Computed values

1. NbCu2 [I4/mmm]: PET-OMat-S (machine-learned potential) lowest zone-centre optic mode frequency (negative when imaginary) 146.5 1/cm
2. Ga2InZn [P2_1/m, no. 11]: DFT (r2SCAN) interband ε2 at 0.5 eV 138, interband ε2 at 0.75 eV 103, interband ε2 at 1 eV 81, interband ε2 at 1.25 eV 68, interband ε2 at 1.5 eV 46, interband ε2 at 2 eV 26
3. Si–N glass (42.9 at.% Si and 57.1 at.% N), Tl dopant on a Si site: hybrid DFT (HSE06) (remark: this method missed its lab check in oxides; a learned potential made the glass) standard deviation over sites of the vertical charge transition level above the VBM, charge -2 to -1 0.76 eV, standard deviation over sites of the vertical charge transition level above the VBM, charge -2 to -3 0.82 eV, standard deviation over sites of the vertical charge transition level above the VBM, charge -3 to -2 0.60 eV
4. barium yttrium tantalate [I4/m, no. 87], hole carriers: HSE06 + SOC peak τ-scaled power factor σS²/τ at 300 K 35 ×10¹⁰ W/(m K² s), peak τ-scaled power factor σS²/τ at 600 K 59 ×10¹⁰ W/(m K² s), peak τ-scaled power factor σS²/τ at 900 K 70 ×10¹⁰ W/(m K² s)
5. InAuPd3 [Cmcm, no. 63]: DFT (r2SCAN) EFG tensor eigenvalue Vzz for In -7.53 ×10²¹ V/m², quadrupole asymmetry parameter for indium 0.11, size of the In NMR quadrupolar coupling CQ 141 MHz, highest NQR transition frequency for In 23.4 MHz
6. BeSnP2 [I-42d], Cr on Sn's site: r2SCAN with HSE06 band edges (remark: further charges may be stable) zero-phonon energy for hole capture at a centre of charge -1 0.89 eV, Franck-Condon shift dFC for capture of a hole by a center of charge -1 0.19 eV, average phonon energy for hole capture in charge state -1 34 meV, Huang–Rhys factor S (lower bound, hole capture, q = -1) 5.7, classical energy barrier for hole capture by multiphonon emission at charge -1 0.63 eV, emission maximum assuming radiative hole capture by a center of charge -1 0.70 eV
7. Cr1.5Ta1.5B4 [Immm, no. 71], random mixed crystal: DFT (r2SCAN) mean magnitude of ms(Cr) inside atomic spheres 1.73 Bohr magnetons
8. Fr2KBr3 [P-3m1]: DFT (PBEsol) low-frequency dielectric constant 6.0